## triclinic bismuth niobate
DFT-r2SCAN results
volumetric mass density: 7.36 g/cm^3
formation energy with respect to competing phases: 8 meV per atom
cohesive energy (E_coh): 5.64 eV per atom
experimental value: BiNbO4 (phase not stated): density = 7.297 g/cm³ (from XRD lattice parameters)

## rhombohedral YBC2N2 (R-3m)
r²SCAN+rVV10 results
E_form: -0.22 eV per atom

## orthorhombic Sc2B3C5 (Pmc21)
DFT-PBE results
calculated E_g: 0.00 eV

## monoclinic RbPtBr3 (C2/m)
r²SCAN+rVV10 results
E_form: -0.95 eV per atom

## orthorhombic VCrH3 (Cmme)
DFT-r2SCAN results
E_form: -0.11 eV per atom

## RbAuS (Cmcm)
DFT-HSE06 results
calculated minimum direct energy gap: 3.10 eV
volumetric mass density: 5.48 g/cm^3
formation energy with respect to competing phases: -24 meV per atom

## Heusler LiAg2Sn (Fm-3m)
DFT-PBEsol results
remark: without LO-TO splitting
ω_max(Γ): 288 cm⁻¹

## orthorhombic K4S3Cl2 (Cmc21)
r²SCAN+rVV10 results
volumetric mass density: 2.10 g/cm^3
cohesive energy (E_coh): 3.26 eV per atom